DFT results

Within GFN1-xTB (tight binding), CoNiSi$_{2}$ in Pmc2$_{1}$, No. 26 (-0.5% biaxial strain in the (001) plane) is found to have an E$_{strained}$ − E$_{unstrained}$ of 0.294 meV per atom and a mean in-plane stress σ$_{∥}$ (positive = tensile) of -0.782 GPa.

Within r2SCAN, Ba$_{2}$ScTaO$_{6}$ in P4/mmm, No. 123 (-1.5% uniaxial strain along [001], other dimensions held) is found to have an E$_{strained}$ − E$_{unstrained}$ of 3.268 meV per atom and an axial stress under uniaxial loading (tensile positive) of -4.393 GPa.

SiC in P42/mnm (+1.6% biaxial strain in the (001) plane, other dimensions held) was studied in GFN1-xTB (tight binding), where its E$_{strained}$ − E$_{unstrained}$ equals 8.094 meV per atom and its mean in-plane stress σ$_{∥}$ (positive = tensile) equals 6.633 GPa.

Within SevenNet-0 (machine-learned potential), CuPt-ordered GaAlAs2 in R3m (-0.75% biaxial strain in the (0001) plane) is found to have an E$_{strained}$ − E$_{unstrained}$ of 1.039 meV per atom and a mean in-plane stress σ$_{∥}$ (positive = tensile) of -0.958 GPa.

K$_{3}$AsP$_{2}$ in C2/c, No. 15 (-0.8% uniaxial strain along [100]) was studied in vdW-DF, where its E$_{strained}$ − E$_{unstrained}$ equals 0.078 meV per atom and its axial stress under uniaxial loading (tensile positive) equals -0.091 GPa.

Within PBEsol, PbGe7SeTe7 in Cm (-1.5% uniaxial strain along [100]) is found to have an E$_{strained}$ − E$_{unstrained}$ of 0.726 meV per atom and an axial stress under uniaxial loading (tensile positive) of -0.543 GPa.

Within PET-MAD-S 1.6+D3(BJ) (machine-learned potential), AgAlTe2 in I-42d (-1.5% biaxial strain in the (100) plane) is found to have an E$_{strained}$ − E$_{unstrained}$ of 2.087 meV per atom and a mean in-plane stress σ$_{∥}$ (positive = tensile) of -0.730 GPa.

Within SevenNet-0 (machine-learned potential), NKN in Pm, No. 6 (-0.75% biaxial strain in the (001) plane) (remark: doubtful) is found to have an E$_{strained}$ − E$_{unstrained}$ of 0.780 meV per atom and a mean in-plane stress σ$_{∥}$ (positive = tensile) of -1.044 GPa.